First-principles data

Crystal  Space group  Functional  Result
RbMnIBr2  P21/m  r²SCAN+U+rVV10  average Rb Bader charge 0.84 e; average Mn Bader charge 1.29 e; average I Bader charge -0.68 e; average Br Bader charge -0.72 e
BaAg2Te2  P-1  r²SCAN+rVV10  average Ag Bader charge 0.12 e; average Ba Bader charge 1.39 e; average Te Bader charge -0.81 e